Crystal; Space group; Theory; Result
tetragonal CuAlSe2 (101)/hexagonal K3Bi (10-10); -; r²SCAN+rVV10 with HSE06 band edges; "barrier height for holes going from CuAlSe2 to K3Bi -1.75 eV; barrier height for electrons going from K3Bi to CuAlSe2 0.39 eV"
La4CoBi; C2/c; r2SCAN meta-GGA; "unsigned quadrupole coupling constant (QCC) of Bi 103 MHz; highest-frequency Bi NQR line 16.9 MHz"